Simulation summary

Calculations on orthorhombic K2VSbSeS4 [Pnma] with r2SCAN+rVV10 yield a volume of the conventional unit cell (Z = 4) of 1004 Å³.
Calculations on rhombohedral KLiNb2O6 [R32] with DFT-PBE yield a cell volume V (hexagonal axes) of 368.3 Å³ and a number of formula units Z of 3.
Calculations on monoclinic CaVF5 [C2/c] with DFT-r2SCAN yield a volume of the unit cell of 404.6 Å³, a number of atoms in the cell of 28 and a volume per atom of 14.45 Å³.
With DFT-r2SCAN, we obtain for monoclinic Sr2AgGe2 [C2/m] a volume of the unit cell of 534.6 Å³ and a number of formula units Z of 4.
Calculations on rhombohedral TaIrRuAl [R3m] with DFT-PBEsol yield a unit cell volume (hexagonal axes) of 175.9 Å³ and a number of formula units Z of 3.
With DFT-r2SCAN, we obtain for MgZnS2 [Pna21] a conventional cell volume of 338.0 Å³ and a number of formula units Z of 4.
With DFT-PBEsol, we obtain for trigonal Rb2LiRhBr6 [P-3m1] a cell volume V of 292.9 Å³, a number of atoms in the cell of 10 and a volume per atom of 29.29 Å³.
Calculations on tetragonal SrCoZn6 [P4/mmm] with vdW-DF2 yield a cell volume V (Z = 1) of 164.3 Å³.